[r²SCAN] Pd2CuSn (space group P4/mmm): average Pd Bader charge = -0.43 e, average Cu Bader charge = 0.15 e, average Sn Bader charge = 0.70 e
[r2SCAN+rVV10] Rb₂SrTlSb₂ (rubidium strontium thallium antimonide) (space group Pmc2₁): average Rb Bader charge = 0.70 e, average Sr Bader charge = 1.41 e, average Tl Bader charge = -0.09 e, average Sb Bader charge = -1.36 e
[r²SCAN] WFe₃ intermetallic (space group P4/mmm): average W Bader charge = 0.21 e, average Fe Bader charge = -0.07 e
[r²SCAN] Pd₈CuIn₂ intermetallic (space group C2/m): average Pd Bader charge = -0.23 e, average Cu Bader charge = 0.27 e, average In Bader charge = 0.80 e